With PBE, we obtain for OSc4 (No. 221) a cell volume (Z = 1) of 94.75 Å³.

Calculations on VS2Br2 (P-1) with r2SCAN+rVV10 yield a cell volume (Z = 2) of 233.1 Å³.

Calculations on As6Ga5In3P2 (No. 160) with r2SCANh+SOC yield a cell volume (hexagonal axes) of 1153 Å³ and a number of formula units Z of 3.

Calculations on Zn2SSe (R3m) with r2SCAN yield a cell volume (hexagonal axes) of 507.0 Å³ and a number of formula units Z of 6.

Calculations on CaMgP4Pb2 (No. 5) with MACE-MPA-0 (machine-learned potential) yield a cell volume (Z = 2) of 463.3 Å³.

With LDA, we obtain for AuF6Mn (No. 148) a cell volume (hexagonal axes) of 275.9 Å³ and a number of atoms in the cell of 24.

With GAM, we obtain for SrCu2Se2 (P-3m1) a cell volume (Z = 1) of 117.0 Å³ and a volume per atom of 23.40 Å³.

With r2SCAN+rVV10, we obtain for Ra3Pb2O3 (P4/nmm) a cell volume of 1198 Å³, a number of formula units Z of 6 and a volume per atom of 24.96 Å³.